First-principles data

* PdAgAl$_{2}$ [Fm-3m]: r2SCAN palladium 4d density of states at the Fermi energy per eV per palladium atom 0.11, silver 4d density of states at the Fermi energy per eV per silver atom 0.041, aluminum 3p density of states at the Fermi energy per eV per aluminum atom 0.23
* Cs$_{2}$PbCl$_{4}$ [I4/mmm]: r2SCAN+rVV10 electron eff. mass (ab plane) 0.28 m_e, electron effective mass along [001] 4.0 m_e
* walstromite (BaCa$_{2}$Si$_{3}$O$_{9}$), T = 300 K: r2SCAN median free path of the heat carriers 25 nm, thermal-conductivity-weighted median phonon group velocity 2.9 km/s, median phonon lifetime (heat-carrying modes) 8.1 ps
* CuAuSb$_{3}$ [P-6c2]: r2SCAN Sb 5p electron count per atom (filled states) 3.3, E$_{F}$-referenced center of mass of the occupied Sb 5p partial DOS -3.35 eV
* Fe$_{4}$Al$_{3}$ [I4/mmm], +4.5% [001] uniaxial strain: r2SCAN lowest optical phonon frequency at Γ (imaginary shown as negative) 124.8 1/cm
* Zr$_{2}$AgSi [P4/mmm]: PBEsol lowest optical phonon frequency at Γ (imaginary shown as negative) 101.7 1/cm
* YbNbO4 [C2/c]: r2SCAN E$_{VBM}$ − E$_{VBM}$(opposite spin) 0.27 eV, energy of the other spin channel's band edge above the conduction band minimum 2.91 eV
* Mg$_{0.75}$Zn$_{0.25}$GeO$_{3}$ [R-3], random substitutional alloy: HSE06 calculated SOC-corrected band gap 5.38 eV